Simulation summary

tetragonal NiGa2 (I4/mmm) was studied in r²SCAN, where its real part of the dielectric function at 633 nm equals 0.73 and its imaginary permittivity ε″ at 633 nm equals 17.

Ni8AuInSn2 (P3m1) (at 8 GPa) was studied in r²SCAN, where its volumetric change equals -4.403 %.

triclinic C11H11N3O2 (P-1) was studied in r2SCAN+rVV10, where its effective mass of holes at an angle of 7° to [110] equals 1.6 mₑ, its effective mass of holes at an angle of 12° to [101] equals 5.7 mₑ and its effective mass of holes at an angle of 20° to [1−1−1] equals 9.2 mₑ.

monoclinic Ti5Se (C2/m) (without spin polarization) was studied in r²SCAN, where its calculated density equals 5.30 g cm⁻³, its cohesive energy equals 4.61 eV atom⁻¹ and its DOS at E_F equals 0.915 per eV per atom.

The Bi_Mo defect in hexagonal Mg2Mo3O8 (P63mc) (1 of 6 replaced) was studied in r²SCAN (remark: doubtful: the reference from which the result counts may be unsound), where its substitution energy equals 5.39 eV.

orthorhombic BaCu2SiS4 (I222) was studied in r²SCAN (remark: signs depend on the cell's orientation), where its d14 (SHG) equals 11.1 pm/V.

Ti2FePtSb2 (I-42d) was studied in r2SCAN with HSE06 band edges, where its p-type limit of E_F − E_V equals 0.42 eV and its n-type doping limit (E_CBM − E_F) equals 0.45 eV.

orthorhombic BaPd5Ga3 (Cmcm) was studied in r²SCAN, where its average QTAIM atomic volume of Ba equals 26.7 Å³, its average QTAIM atomic volume of Pd equals 19.8 Å³ and its average QTAIM atomic volume of Ga equals 14.9 Å³.

Within SevenNet-l3i5+D3(BJ) (machine-learned potential), rhombohedral LuAlCO (R-3m) is found to have a formation energy from the elements of -1.82 eV atom⁻¹.

LuNi2SiH (Cmcm) was studied in r²SCAN, where its Lu 5d PDOS at E_F (states/eV/Lu atom) equals 0.34, its Lu 4f PDOS at E_F (states/eV/Lu atom) equals 0.002, its Ni 3d PDOS at E_F (states/eV/Ni atom) equals 0.31, its Si 3p PDOS at E_F (states/eV/Si atom) equals 0.31 and its H 1s PDOS at E_F (states/eV/H atom) equals 0.016.

Within r2SCAN+U, orthorhombic ordered Mg0.75Cd0.25VF4 (Immm) is found to have a formation energy from the elements of -3.24 eV atom⁻¹.

The Te_S defect (site 2 of 2) in monoclinic Y4AgSeS2 (P2/m) (1 of 8 replaced) was studied in HSE06, where its D(E) averaged from about 0.4 eV below to about 0.4 eV above E_F equals 0.444 states/eV per atom.

The O_i defect in tetragonal ordered Ge0.5Si0.5S2 (I-4) was studied in r²SCAN, where its relaxation volume of one O interstitial equals 19.2 Å³ and its change in total magnetization of the cell upon insertion of one O atom equals 0.00 Bohr magnetons.

The neutral V_La defect in hexagonal La3CuGeS7 (P63) (La-rich conditions) was studied in r²SCAN, where its formation energy before relaxation equals 10.07 eV.

cubic YOF (F-43m) was studied in r²SCAN, where its conduction-band density-of-states effective mass equals 4.4 mₑ, its effective density of states at the conduction band edge at room temperature equals 2.3e+20 per cm³, its gap to the next-higher conduction band equals 1.78 eV, its hole effective mass equals 4.0 mₑ, its m_h* (DOS) equals 23 mₑ and its effective density of states in the valence band at room temperature equals 2.8e+21 per cm³.

the AlAs (001)–GdSi2 interface was studied in r2SCAN with HSE06 band edges (remark: this method failed its lab check; 4f levels left out), where its barrier height Φ_Bn equals 1.06 eV and its barrier height Φ_Bp equals 0.93 eV.